Simulation summary

Within PBEsol, ZrAu in P4/nmm is found to have a lowest optical phonon frequency at Γ (imaginary shown as negative) of 93.23 cm-1, a directionally averaged linear coefficient of thermal expansion (CTE) at 300 K of 9.181 10⁻⁶/K, an average Grüneisen parameter at 300 K of 1.895, an isobaric heat capacity at 300 K of 49.54 J/(mol K) and an entropy at 298.15 K of 79.18 J/(mol K). IrSb3 in Im-3 was studied in r2SCAN, where its CV at 50 K equals 31.6 J/(mol K), its CV at 100 K equals 68.8 J/(mol K), its CV at 200 K equals 90.0 J/(mol K), its CV at 298 K equals 95.2 J/(mol K), its CV at 600 K equals 98.8 J/(mol K) and its CV at 1000 K equals 99.2 J/(mol K). Within r2SCAN, monoclinic Co₃PdSb₈ in P2/m is found to have an E_hull of 31 meV/atom, an E_coh of 3.37 eV atom⁻¹, a density of states at the Fermi energy of 0.26 per eV per atom, a Sommerfeld constant without mass enhancement of 7.3 mJ/(mol K²), a calculated density of 8.27 g/cm^3 and an energy of formation including the spin-orbit interaction of -0.149 eV atom⁻¹. tetragonal DyBi₂O₄Cl in P4/mmm was studied in r2SCAN, where its phonon contribution to the entropy (T = 50 K) equals 24.0 J/(mol K), its phonon contribution to the entropy (T = 100 K) equals 72.8 J/(mol K), its phonon contribution to the entropy (T = 200 K) equals 156.0 J/(mol K), its phonon contribution to the entropy (T = 298 K) equals 219.2 J/(mol K), its phonon contribution to the entropy (T = 600 K) equals 346.4 J/(mol K) and its phonon contribution to the entropy (T = 1000 K) equals 445.6 J/(mol K). Within r2SCAN, Pd15Sn4Bi in P4/mmm is found to have an E_hull of 0.0 meV/atom, an E_coh of 4.29 eV atom⁻¹, a density of states at the Fermi energy of 0.18 per eV per atom, a Sommerfeld constant without mass enhancement of 8.4 mJ/(mol K²), a calculated density of 11.64 g/cm^3 and an energy of formation including the spin-orbit interaction of -0.432 eV atom⁻¹. CoAg5Al in I4mm was studied in PBEsol+DMFT, where its coefficient of the T-linear term in the electronic heat capacity equals 83.51 mJ/(mol K²). rhombohedral Li₈PbO₆ in R3̄ was studied in harmonic phonons in HSE06 (as a correction to r2SCAN's), where its vibrational contribution to the entropy at T = 298 K at the HSE06 level equals 237 J/(mol K), its heat capacity at 298 K in the harmonic approximation (HSE06) equals 276 J/(mol K), its first phononic band gap edge ratio ω_top/ω_bottom from HSE06 (1 when there is no gap) equals 1.04, its ω_max(Γ) (HSE06, no LO-TO splitting) equals 624 cm-1, its frequency of the most unstable phonon mode in HSE06 (negative, or 0 if all modes are stable) equals 0 cm-1 and its lowest zone-center optical phonon frequency (HSE06, imaginary shown as negative) equals 172 cm-1. Within r2SCAN, tetragonal Sc₂RhPt₃Si₄ in P4̄m2 is found to have an E_hull of 34 meV/atom, an E_coh of 5.98 eV atom⁻¹, a density of states at the Fermi energy of 0.39 per eV per atom, a Sommerfeld constant without mass enhancement of 9.3 mJ/(mol K²), a calculated density of 9.25 g/cm^3 and an energy of formation including the spin-orbit interaction of -1.058 eV atom⁻¹.